compound & space group & theory & unit cell volume [Å³] & number of formula units Z \\
\hline
Co7Cu3 & Amm2, No. 38 & r2SCAN & 219.3 & 2 \\